Formula  Symmetry  Functional  Result
Ti2CoAg  P4/mmm  r2SCAN  size of the Co NMR quadrupolar coupling C$_Q$ 16.2 MHz; Co NQR frequency ν$_{NQR}$ (highest line) 3.47 MHz; electric field gradient V$_{zz}$ at Ag -2.45 ×10²¹ V/m²; electric field gradient asymmetry η at the silver nucleus 0.00
orthorhombic CaBi$_2$(O$_2$)(PO$_4$)$_2$  Fdd2  r2SCAN  size of the Bi NMR quadrupolar coupling C$_Q$ 173 MHz; Bi NQR frequency ν$_{NQR}$ (highest line) 26.7 MHz; electric field gradient V$_{zz}$ at P -1.53 ×10²¹ V/m²; electric field gradient asymmetry η at the phosphorus nucleus 0.18
triclinic CoAu$_3$(NH$_3$)$_6$(CN)$_6$·2H$_2$O  P$\bar{1}$  r²SCAN+rVV10  size of the O NMR quadrupolar coupling C$_Q$ 8.67 MHz; O NQR frequency ν$_{NQR}$ (highest line) 2.36 MHz
rhombohedral BaCaS$_2$  R$\bar{3}$m  r²SCAN+rVV10  size of the Ca NMR quadrupolar coupling C$_Q$ 0.726 MHz; Ca NQR frequency ν$_{NQR}$ (highest line) 0.156 MHz; electric field gradient V$_{zz}$ at S -0.31 ×10²¹ V/m²; electric field gradient asymmetry η at the sulfur nucleus 0.00; size of the S NMR quadrupolar coupling C$_Q$ 0.528 MHz; S NQR frequency ν$_{NQR}$ (highest line) 0.264 MHz